Computed values

With r²SCAN+rVV10, we obtain for RbAg2TeCl8 in P-1 a formation enthalpy of -0.94 eV per atom. Calculations on RbNa₂CuS₂ in I4/mmm, tetragonal with r²SCAN+rVV10 yield an effective mass of electrons in the (001) plane of 0.44 m0 and an electron effective mass along c of 0.34 m0. Calculations on C₁₆H₁₉BrO₃ in P1̄, triclinic with r²SCAN+rVV10 shifted to the HSE06 gap yield a 589 nm refractive index along an indicatrix axis inclined at 34° to b of 1.58, a 589 nm refractive index along an indicatrix axis inclined at 56° to b of 1.77 and a refractive index at 589 nm at 21° to the c axis of 1.88. With DFT (r2SCAN), we obtain for Mg5Rh4Pt in P4/mmm an avg. Bader vol. (Mg) of 5.1 Å^3, an avg. Bader vol. (Rh) of 24.3 Å^3 and an avg. Bader vol. (Pt) of 25.9 Å^3. Calculations on In₂HfO₅ in Pnma, orthorhombic with DFT (r2SCAN) yield a cell volume per atom of 12.8 Å3/atom. Calculations on a film of I4₁/amd HfSiO₄(101) on F4̄3m ZnSe(110) with r²SCAN+rVV10 with HSE06 band edges yield a VBM of HfSiO₄ relative to ZnSe of -2.52 eV and a CBM of HfSiO₄ relative to ZnSe of 2.43 eV. Calculations on Ti3SnO8 in P2 with DFT (r2SCAN) yield an electron effective mass in a direction tilted 33 degrees from the c axis of 1.0 m0, an electron effective mass along b of 2.1 m0 and a me* (33° from a*) of 4.0 m0. Calculations on Cs₅RbBi₂ in P6̄m2, hexagonal with r²SCAN+rVV10 yield a hull distance of 21 meV per atom, a cohesive energy per atom of 1.74 eV per atom, a crystallographic density Dx of 4.39 g/cm3 and a formation energy E_f calculated with spin–orbit coupling (SOC) of -0.513 eV per atom. Calculations on TaNbB₄ in Cmmm, orthorhombic with DFT (LDA) yield a near-Fermi-level density of states (DOS, window half-width ≈ 0.4 eV) of 0.319 states/eV per atom. Calculations on Zr₂NiPdAu₂In₂ in P4̄m2, tetragonal with DFT (r2SCAN) yield a calculated band gap Eg of 0.00 eV. Calculations on a neutral La-site vacancy in La₆Pd₁₃Zn₄ in Im3̄m, cubic (lanthanum chemical potential at its upper limit) with DFT (r2SCAN) yield an unrelaxed defect formation energy of 3.85 eV and a change in net magnetic moment of 0.0 μ_B. With DFT (r2SCAN), we obtain for Y₆CO₅ in C2/m, monoclinic a L* (CIELAB colour) of 91, a color coordinate a* of -9, a CIELAB yellow-blue coordinate b* of 47 and a chroma C* of 48.